InGaN2 in P3m1
functional: DFT (PBEsol)
cell volume V: 53.59 Å³
number of atoms in the cell: 4